Computed values

According to DFT-r2SCAN, antiperovskite AuK3O has a net moment of 0.00 μB/formula unit.
According to DFT-r2SCAN, Pt2IrMo [#12] has a net moment of 0.00 μB/formula unit.
According to DFT-PBE, Os3FeZr2 [#166] has a net moment of 1.5 μB/formula unit.
According to PBEsol+SOC, Mg2Ti3 [#166] (remark: another spin order may be lower) has a net moment of 2.13 μB/formula unit.